When Ca2Ru2Al (Immm) is calculated with r2SCAN, the energy above hull is 89 meV/atom, the cohesive energy is 4.27 eV/atom, the states at Fermi level is 0.42 per eV per atom, the unenhanced Sommerfeld coefficient is 4.95 mJ/(mol K²) and the density is 4.92 g/cm³.
We ran r2SCAN on CaNi4Cu (F-43m) and found that its energy above hull is 120 meV/atom, its cohesive energy is 4.07 eV/atom, its states at Fermi level is 0.73 per eV per atom, its unenhanced Sommerfeld coefficient is 10.32 mJ/(mol K²) and its density is 7.09 g/cm³.
We ran r2SCAN on Ni4CuGa3 (P4/mmm) and found that its energy above hull is 28 meV/atom, its cohesive energy is 4.18 eV/atom, its states at Fermi level is 0.57 per eV per atom, its unenhanced Sommerfeld coefficient is 10.80 mJ/(mol K²) and its density is 9.05 g/cm³.
We ran r2SCAN on EuRhTeO6 (P-31c) and found that its energy above hull is 0.0 meV/atom, its cohesive energy is 4.73 eV/atom, its states at Fermi level is 0.35 per eV per atom, its unenhanced Sommerfeld coefficient is 7.38 mJ/(mol K²), its density is 6.71 g/cm³ and its formation energy with spin-orbit coupling is -1.734 eV/atom.
We ran r²SCAN+rVV10 on BaAg2Bi2 (I4/mmm) and found that its energy above hull is 66 meV/atom, its cohesive energy is 3.16 eV/atom, its states at Fermi level is 0.43 per eV per atom, its unenhanced Sommerfeld coefficient is 5.10 mJ/(mol K²), its density is 8.70 g/cm³ and its formation energy with spin-orbit coupling is -0.414 eV/atom.
When Y6CoIn2 (Imm2) is calculated with r2SCAN, the energy above hull is 43 meV/atom, the cohesive energy is 4.15 eV/atom, the states at Fermi level is 0.48 per eV per atom, the unenhanced Sommerfeld coefficient is 10.17 mJ/(mol K²) and the density is 5.49 g/cm³.
When Y2ScInC (P4/mmm) is calculated with r2SCAN, the energy above hull is 18 meV/atom, the cohesive energy is 5.17 eV/atom, the states at Fermi level is 0.10 per eV per atom, the unenhanced Sommerfeld coefficient is 1.15 mJ/(mol K²) and the density is 5.25 g/cm³.
We ran r2SCAN on ScO (R-3m) and found that its energy above hull is 100 meV/atom, its cohesive energy is 6.55 eV/atom, its states at Fermi level is 0.17 per eV per atom, its unenhanced Sommerfeld coefficient is 0.80 mJ/(mol K²) and its density is 3.56 g/cm³.